DFT results

Task: estimate the r²SCAN result for Ge₇Si₂₅ (P1).
Answer: elastic constant (C11) 188 GPa, elastic constant (C12) 38.8 GPa, elastic constant (C13) 48.1 GPa, elastic constant (C22) 197 GPa, elastic constant (C23) 38.7 GPa and elastic constant (C33) 188 GPa

Q: What does r²SCAN give for LiZnSO₄F (Pnma)?
A: The elastic constant (C11) is 122 GPa, the elastic constant (C12) is 45.6 GPa, the elastic constant (C13) is 66.5 GPa, the elastic constant (C22) is 180 GPa, the elastic constant (C23) is 82.1 GPa and the elastic constant (C33) is 87.8 GPa.

Task: estimate the r²SCAN+rVV10 result for GaInSeS (P-3m1).
Answer: elastic constant (C11) 91.0 GPa, elastic constant (C12) 27.8 GPa, elastic constant (C13) 11.5 GPa, elastic constant (C33) 36.0 GPa, elastic constant (C44) 9.6 GPa and elastic constant (C14) 0.2 GPa

Q: What does r²SCAN give for MgAgPO₄ (P-1)?
A: The elastic constant (C11) is 76.6 GPa, the elastic constant (C12) is 39.5 GPa, the elastic constant (C13) is 30.5 GPa, the elastic constant (C22) is 228 GPa, the elastic constant (C23) is 82.4 GPa and the elastic constant (C33) is 179 GPa.

Task: estimate the r²SCAN result for LaIrAl11 (C2/m).
Answer: elastic constant (C11) 183 GPa, elastic constant (C12) 65.7 GPa, elastic constant (C13) 63.4 GPa, elastic constant (C22) 194 GPa, elastic constant (C23) 72.0 GPa and elastic constant (C33) 120 GPa

Task: estimate the r²SCAN result for Sn₃GaRh₂Ca₂ (Cm).
Answer: elastic constant (C44) 66.9 GPa, elastic constant (C55) 41.9 GPa, elastic constant (C66) 32.0 GPa, elastic constant (C15) -2.5 GPa, elastic constant (C25) 0.2 GPa and elastic constant (C35) -1.9 GPa

Q: What does r²SCAN give for PdLi₂P₂O₇ (Imma)?
A: The elastic constant (C11) is 41.4 GPa, the elastic constant (C12) is 21.6 GPa, the elastic constant (C13) is 21.6 GPa, the elastic constant (C22) is 156 GPa, the elastic constant (C23) is 12.2 GPa and the elastic constant (C33) is 32.0 GPa.

Task: estimate the r²SCAN result for Yb₂Na₂B₂TeO₁₀ (P2₁/c).
Answer: elastic constant (C46) 3.9 GPa